Simulation summary

La8RuAg2C (P-1) was studied in DFT (r2SCAN), where its 5d-projected local density of states at the Fermi level per eV per lanthanum atom equals 0.97, its 4f-projected local density of states at the Fermi level per eV per lanthanum atom equals 0.081, its 4d-projected local density of states at the Fermi level per eV per ruthenium atom equals 0.22, its 4d-projected local density of states at the Fermi level per eV per silver atom equals 0.064 and its 2p-projected local density of states at the Fermi level per eV per carbon atom equals 0.20.
Within DFT (r2SCAN), orthorhombic YO (Fddd) is found to have a 4d-projected local density of states at the Fermi level per eV per yttrium atom of 0.19 and a 2p-projected local density of states at the Fermi level per eV per oxygen atom of 0.014.
rhombohedral FeCo4La3Sr2O15 (R3m) was studied in r²SCAN+U, where its 4d-projected local density of states at the Fermi level per eV per strontium atom equals 0.001, its 5d-projected local density of states at the Fermi level per eV per lanthanum atom equals 0.002, its 4f-projected local density of states at the Fermi level per eV per lanthanum atom equals 0.001, its 3d-projected local density of states at the Fermi level per eV per cobalt atom equals 0.12, its 3d-projected local density of states at the Fermi level per eV per iron atom equals 0.11 and its 2p-projected local density of states at the Fermi level per eV per oxygen atom equals 0.084.
Within DFT (r2SCAN), CaInAl (Pnma) is found to have a 3d-projected local density of states at the Fermi level per eV per calcium atom of 0.29, a 5s-projected local density of states at the Fermi level per eV per indium atom of 0.051, a 5p-projected local density of states at the Fermi level per eV per indium atom of 0.21 and a 3p-projected local density of states at the Fermi level per eV per aluminum atom of 0.20.
tetragonal Ir4CrTi5 (P4/mmm) was studied in DFT (r2SCAN), where its 3d-projected local density of states at the Fermi level per eV per titanium atom equals 0.84, its 3d-projected local density of states at the Fermi level per eV per chromium atom equals 0.59 and its 5d-projected local density of states at the Fermi level per eV per iridium atom equals 0.74.
orthorhombic AlPt2Sc (Pmmm) was studied in DFT (r2SCAN), where its 3d-projected local density of states at the Fermi level per eV per scandium atom equals 0.45, its 5d-projected local density of states at the Fermi level per eV per platinum atom equals 0.21 and its 3p-projected local density of states at the Fermi level per eV per aluminum atom equals 0.19.
Within DFT (r2SCAN), rhombohedral Rh3Ca2As (R-3m) is found to have a 3d-projected local density of states at the Fermi level per eV per calcium atom of 0.13, a 4d-projected local density of states at the Fermi level per eV per rhodium atom of 0.62, a 4s-projected local density of states at the Fermi level per eV per arsenic atom of 0.018 and a 4p-projected local density of states at the Fermi level per eV per arsenic atom of 0.33.
orthorhombic Zn4Cu4La3 (Immm) was studied in DFT (r2SCAN), where its 5d-projected local density of states at the Fermi level per eV per lanthanum atom equals 1.07, its 4f-projected local density of states at the Fermi level per eV per lanthanum atom equals 0.12, its 3d-projected local density of states at the Fermi level per eV per copper atom equals 0.069 and its 3d-projected local density of states at the Fermi level per eV per zinc atom equals 0.009.
Nb6ZnSn (Cmmm) was studied in DFT (r2SCAN), where its 4d-projected local density of states at the Fermi level per eV per niobium atom equals 0.70, its 3d-projected local density of states at the Fermi level per eV per zinc atom equals 0.019, its 5s-projected local density of states at the Fermi level per eV per tin atom equals 0.012 and its 5p-projected local density of states at the Fermi level per eV per tin atom equals 0.18.
Hf3Zr3CoGa2 (P-62m) was studied in DFT (r2SCAN), where its 5d-projected local density of states at the Fermi level per eV per hafnium atom equals 0.98, its 4d-projected local density of states at the Fermi level per eV per zirconium atom equals 1.33, its 3d-projected local density of states at the Fermi level per eV per cobalt atom equals 0.64, its 4s-projected local density of states at the Fermi level per eV per gallium atom equals 0.022 and its 4p-projected local density of states at the Fermi level per eV per gallium atom equals 0.34.
Within DFT (r2SCAN), MnRhPtZn (F-43m) is found to have a 3d-projected local density of states at the Fermi level per eV per manganese atom of 0.21, a 4d-projected local density of states at the Fermi level per eV per rhodium atom of 0.67, a 5d-projected local density of states at the Fermi level per eV per platinum atom of 0.31 and a 3d-projected local density of states at the Fermi level per eV per zinc atom of 0.008.
tetragonal AgCuIr (P4/nmm) was studied in DFT (r2SCAN), where its 5d-projected local density of states at the Fermi level per eV per iridium atom equals 0.66, its 3d-projected local density of states at the Fermi level per eV per copper atom equals 0.14 and its 4d-projected local density of states at the Fermi level per eV per silver atom equals 0.031.